Computed values

## MnS4Zn3 (space group I-42m)
a learned potential, harmonic, at constant volume, without any electrons' part, on a structure that the potential relaxed and DFT didn't results
harmonic vibrational heat capacity at T = 298 K using a machine-learning force field (MLFF): 180.0 J/(mol K)

## AgIn2PSe2 (space group I-4m2), element: Ag
a learned potential, harmonic, at constant volume, on a structure that the potential relaxed and DFT didn't results
harmonic vibrational heat capacity at T = 298 K using a machine-learning force field (MLFF): 140.4 J/(mol K)

## CaN2Ni (space group C2/m)
PET-OMat, harmonic, at constant volume, on a structure that the potential relaxed and DFT didn't results
harmonic vibrational heat capacity at T = 298 K using a machine-learning force field (MLFF): 78.4 J/(mol K)

## Zr3MoN6 (space group Cmc21)
PET-MAD, harmonic, at constant volume, on a structure that the potential relaxed and DFT didn't results
harmonic vibrational heat capacity at T = 298 K using a machine-learning force field (MLFF): 180 J/(mol K)

## As3MoNi3 (space group Pmm2)
PET-MAD, harmonic, at constant volume, on a structure that the potential relaxed and DFT didn't results
harmonic vibrational heat capacity at T = 298 K using a machine-learning force field (MLFF): 163.1 J/(mol K)

## Ba24MnO36Zr5 (space group P-3)
a learned potential, harmonic, at constant volume, without any electrons' part, on a structure that the potential relaxed and DFT didn't results
harmonic vibrational heat capacity at T = 298 K using a machine-learning force field (MLFF): 1432 J/(mol K)

## Ge3La3Sc (space group R3c)
PET-MAD, harmonic, at constant volume, on a structure that the potential relaxed and DFT didn't results
harmonic vibrational heat capacity at T = 298 K using a machine-learning force field (MLFF): 169.4 J/(mol K)

## Ca15Sc(BO3)(SeO3)15 (space group P1)
a learned potential, harmonic, at constant volume, without any electrons' part, on a structure that the potential relaxed and DFT didn't results
harmonic vibrational heat capacity at T = 298 K using a machine-learning force field (MLFF): 1512 J/(mol K)

## AlF2NSeSi (space group Cc)
PET-MAD, harmonic, at constant volume, on a structure that the potential relaxed and DFT didn't results
harmonic vibrational heat capacity at T = 298 K using a machine-learning force field (MLFF): 109.8 J/(mol K)

## SmBe2ScS5 (space group Cm)
PET-OMat, harmonic, at constant volume, on a structure that the potential relaxed and DFT didn't results
harmonic vibrational heat capacity at T = 298 K using a machine-learning force field (MLFF): 189.0 J/(mol K)

## CuO6Sc3 (space group Imma)
PET-MAD, harmonic, at constant volume, on a structure that the potential relaxed and DFT didn't results
harmonic vibrational heat capacity at T = 298 K using a machine-learning force field (MLFF): 189 J/(mol K)

## NbO5Y2 (space group C2/m)
PET-MAD, harmonic, at constant volume, on a structure that the potential relaxed and DFT didn't results
harmonic vibrational heat capacity at T = 298 K using a machine-learning force field (MLFF): 158.4 J/(mol K)

## SrSiO3 (space group Pm-3m)
a learned potential, harmonic, at constant volume, on a structure that the potential relaxed and DFT didn't results
harmonic vibrational heat capacity at T = 298 K using a machine-learning force field (MLFF): 88.5 J/(mol K)
lab value: SrSiO3 (C2/c): heat capacity = 21.16 cal/(mol K) (298 K)

## LaNbNiO6Sr (space group P21/m)
a learned potential, harmonic, at constant volume, without any electrons' part, on a structure that the potential relaxed and DFT didn't results
harmonic vibrational heat capacity at T = 298 K using a machine-learning force field (MLFF): 199 J/(mol K)

## B12Ta3W2 (space group R-3m)
a learned potential, harmonic, at constant volume, without any electrons' part, on a structure that the potential relaxed and DFT didn't results
harmonic vibrational heat capacity at T = 298 K using a machine-learning force field (MLFF): 264 J/(mol K)

## AgBeCdInTe4 (space group I-4)
a learned potential, harmonic, at constant volume, on a structure that the potential relaxed and DFT didn't results
harmonic vibrational heat capacity at T = 298 K using a machine-learning force field (MLFF): 188.0 J/(mol K)